DFT results

trigonal Mo₃Se₄S₂ (space group No. 156) by r²SCAN + SOC (remark: The undoped crystal's own electrons and holes change the coefficient by 10 μV/K or more up to 10¹⁸ per cm³ at 600 K and up to 10¹⁹ at 900 K, and the second set's often at heavier doping and lower temperature too. Those values, of which some even have their sign reversed, hang on the gap, and on giving electrons and holes the same relaxation time. r2SCAN usually makes a gap too narrow. HSE06 gives these bands a gap of 0.83 eV) → intrinsic Seebeck coefficient along the a axis at 300 K -420 μV K⁻¹, intrinsic Seebeck coefficient along the a axis at 600 K -194 μV K⁻¹, intrinsic Seebeck coefficient along the a axis at 900 K -114 μV K⁻¹, undoped c-axis Seebeck coefficient at 300 K 1012 μV K⁻¹, undoped c-axis Seebeck coefficient at 600 K 608 μV K⁻¹, undoped c-axis Seebeck coefficient at 900 K 513 μV K⁻¹
PtGe2Te2Se2 (space group C2/m) by HSE06 + SOC → intrinsic thermopower along the third most conductive direction at 300 K -18 μV K⁻¹, intrinsic thermopower along the third most conductive direction at 600 K 30 μV K⁻¹, intrinsic thermopower along the third most conductive direction at 900 K 28 μV K⁻¹